Simulation summary

Ge3 I8 Lu2 Y6 (#10) by r2SCAN+rVV10 → unit cell volume (19 atoms) 622.1 Å³
Co1 Ir2 Ni1 (#12) by PBEsol → unit cell volume (Z = 2) 99.77 Å³
O8 Sn3 Ti1 (#71) by PET-MAD-S 1.6+D3(BJ) (machine-learned potential) → unit cell volume (24 atoms) 278.4 Å³, volume per atom 11.60 Å³
cubic diantimony trioxide by revPBE → unit cell volume 2046 Å³, number of atoms in the cell 80
Cd4 Mg1 O5 (#166) by r²SCAN → unit cell volume (hexagonal axes) 369.0 Å³, number of formula units Z 3
Mo4AlGeC2 (P-6m2) by PBEsol → unit cell volume (8 atoms) 104.4 Å³
Fe1 Mn2 Sn2 (#12) by r²SCAN → unit cell volume 362.6 Å³, number of atoms in the cell 20
In2 Se1 Te1 (#1) by LDA → unit cell volume 109.7 Å³, number of formula units Z 1
PbCuO2Br (P21/m) by r2SCANh → unit cell volume 202.7 Å³, number of atoms in the cell 10
BaRa3F8 (Pm-3m) by r2SCAN+SOC → unit cell volume 254.6 Å³, number of formula units Z 1
F1 Mg2 Se4 V1 (#6) by r2SCAN+rVV10 → unit cell volume 1252 Å³, number of atoms in the cell 64, volume per atom 19.56 Å³
O28 P1 Sc8 Si7 (#8) by PBEsol → unit cell volume 1013 Å³, number of atoms in the cell 88
Li3 Pt1 (#225) by PBE → unit cell volume (Z = 4) 227.4 Å³
Al1 H4 N1 Na4 (#36) by r2SCAN+rVV10 → unit cell volume (160 atoms) 2066 Å³, volume per atom 12.91 Å³
SnTe2 (P-3m1) by r2SCAN+rVV10 → unit cell volume (Z = 1) 92.21 Å³
B6 Mn1 O18 Sr6 Y1 (#2) by r2SCAN+U → unit cell volume 394.6 Å³, number of atoms in the cell 32
Ge1 Se4 Sn1 (#113) by PBEsol → unit cell volume 303.1 Å³, number of formula units Z 2
Hg1 Mg5 Se4 Te2 (#156) by HSE06 → unit cell volume (Z = 1) 349.0 Å³
L12 Pd3Au by PBEsol → unit cell volume (Z = 1) 60.55 Å³, volume per atom 15.14 Å³
CaAu4ZnIn (I-4m2) by LDA → unit cell volume 255.8 Å³, number of atoms in the cell 14, volume per atom 18.27 Å³
MoVC2 (P63/mmc) by LDA → unit cell volume 75.72 Å³, number of formula units Z 2, volume per atom 9.465 Å³
Cl1 H6 I1 O2 (#160) by HSE06+D3 → unit cell volume (hexagonal axes, Z = 3) 433.7 Å³
Mn1 Mo1 Se4 (#12) by rev-vdW-DF2 → unit cell volume 242.7 Å³, number of atoms in the cell 12
W3Zr2Si4 (C2/m) by r²SCAN → unit cell volume 285.2 Å³, number of formula units Z 2
β-barium hexafluorozirconate by HSE06 → unit cell volume (32 atoms) 484.7 Å³
SnGeS2 (Pm) by PBEsol → unit cell volume 84.93 Å³, number of atoms in the cell 4
Cu6Te2SSe3 (P3m1) by PBEsol → unit cell volume (Z = 1) 240.8 Å³
L12 FePd3 (Pm-3m) by PET-OMATPES (a learned potential that was trained on r2SCAN), at its own relaxed structure and not DFT's → unit cell volume (Z = 1) 57.68 Å³
Cd5 S4 Te1 (#160) by r²SCAN → unit cell volume (hexagonal axes) 815.2 Å³, number of atoms in the cell 30
Zn2SiO4 (I-42d) by SevenNet-0+D3(BJ) (machine-learned potential) → unit cell volume 324.4 Å³, number of formula units Z 4, volume per atom 11.59 Å³
Au3 Bi1 Se4 (#121) by HSE06 → unit cell volume (16 atoms) 441.8 Å³, volume per atom 27.62 Å³
Co1 La3 Sn1 (#221) by PBEsol → unit cell volume (Z = 1) 141.3 Å³